Calculated properties

With rVV10, we obtain for MoS6TaZr (space group P3m1) a wavenumber of the lowest-lying optical phonon at the Brillouin zone centre (negative if imaginary) of 18.84 cm-1.
With DFT (PBEsol), we obtain for AgF2H (space group P63/mmc) (sheared by +4.5% between the [1-100] and [0001] axes) a wavenumber of the lowest-lying optical phonon at the Brillouin zone centre (negative if imaginary) of 24.47 cm-1, an average high-frequency dielectric constant of 2.483 and an orientationally averaged refractive index in the long-wavelength limit of 1.576.
Calculations on ordered PtS0.5Se0.5 (space group P-4m2) with PET-OMAD-S (machine-learned potential) yield a wavenumber of the lowest-lying optical phonon at the Brillouin zone centre (negative if imaginary) of 97.81 cm-1.
With DFT (r2SCAN), we obtain for InB3Sb4 (space group Cm) a wavenumber of the lowest-lying optical phonon at the Brillouin zone centre (negative if imaginary) of 26.92 cm-1.